formula, space group, system, theory, ΔE_ads(CO) at the HSE06-D4 level [eV]
monoclinic TeSe₂, No. 5, (100) facet, the study of adsorption in HSE06+D4 (starting from r2SCAN+rVV10's structures), -0.13
scheelite-type AgTcO4, I41/a, (213) surface, the study of adsorption in HSE06+D4 (starting from r2SCAN's structures), -0.49